Calculated properties

| Crystal | Symmetry | System | observed | Functional | Remark | Result |
|---|---|---|---|---|---|---|
| MgGaTlSe2Te2 | C2 | - | - | DFT (PBEsol) | - | lowest optical phonon at the zone centre (negative if imaginary) 47.37 cm⁻¹ |
| Y2PdSi2 | C2/m | - | - | r2SCAN meta-GGA | - | nearest neighbours (Si–Si) 2.47 Å; nearest neighbours (Pd–Si) 2.49 Å; nearest neighbours (Y–Si) 2.95 Å |
| CuInTe2 | I-42d | - | formation enthalpy -107.1 kJ/mol, or -0.2775 eV/atom | r2SCAN+rVV10 | - | energy of formation -0.33 eV per atom |
| Ra2Cu2VF12 | P-1 | - | - | r2SCAN+U | - | electron density of states mass 28 m_e; effective density of conduction states at 300 K 3.7e+21 per cm³; distance to the next conduction band of its spin 0.06 eV; hole mass 32 m_e; hole density of states mass 19 m_e; effective density of valence states at 300 K 2e+21 per cm³ |
| In6Te5S | Cm | - | - | evGW@r2SCAN | - | theoretical band gap 1.29 eV |
| Tl3NdEr2S6 | C2/m | - | - | r2SCAN+rVV10 | - | electron mass (at 3° from the normal to the ab plane) 0.93 m_e; electron mass (across that direction) 1.2 m_e |
| magnesium scandium sulfide | Pnma | - | - | r2SCAN meta-GGA | - | hole mass (along a) 0.36 m_e; hole mass (along b) 0.75 m_e; hole mass (along c) 1.2 m_e |
| PaOTeBr | R3m | - | - | r2SCAN+rVV10 | - | electron mass (in the ab plane) 9.0 m_e; electron mass (along c) 2.1 m_e |
| MgHg2Cd2Te5 | I-4m2 | Te vacancy, site 2c at 0 0.5 0.25, in the growth that favours it most | - | r2SCAN+rVV10 with HSE06 band edges | - | formation energy with Fermi level at valence band top (charge +2) 0.28 eV; formation energy with Fermi level at valence band top (charge 0) 1.27 eV; formation energy with Fermi level at valence band top (charge -1) 2.40 eV; formation energy with Fermi level at valence band top (charge -2) 3.19 eV |
| Ba7In2Se6F8 | C2/m | - | - | r2SCAN meta-GGA | - | static permittivity 14.1 |
| crystalline Nb3MoN4/amorphous HfO2 interface, with 7 interfacial O atoms per nm² | - | - | - | r2SCAN meta-GGA | a learned potential made the glass; this method failed its lab check | effective work function 5.348 eV |
| Ca3TaNb2N6 | C2/m | - | - | r2SCAN meta-GGA | - | interband ε2 (0.5 eV) 4.3; interband ε2 (0.75 eV) 2.5; interband ε2 (1 eV) 2.8; interband ε2 (1.25 eV) 2.5; interband ε2 (1.5 eV) 2.2; interband ε2 (2 eV) 1.7 |
| La4Ti3O12 (01-12) | R-3 | top layer O, then Ti and, on the other side, top layer TiO, then O | - | r2SCAN meta-GGA | - | mean surface energy 1.18 J/m²; filled surface states above valence top 0.12 eV; mean tensile surface stress averaged over directions 0.3 N/m |
| Li3Cu4Ga2 | P-3m1 | - | - | r2SCAN meta-GGA | - | states at the Fermi level per eV per atom of its element (Cu 3d) 0.11; states at the Fermi level per eV per atom of its element (Ga 4s) 0.071; states at the Fermi level per eV per atom of its element (Ga 4p) 0.61 |
| Ag2MnF6 | P-3 | - | - | HSE06 hybrid DFT | - | electronic permittivity 3.32; refractive index 1.82; birefringence 0.017; reflectance below the gap 0.085; electronic polarisability 12.2 Å³ per formula unit |
| tetragonal Sn(100) on top of hexagonal ZnO(0001)A | - | - | - | r2SCAN+rVV10 | - | shortest distance across 2.17 Å; interface dipole 0.53 eV |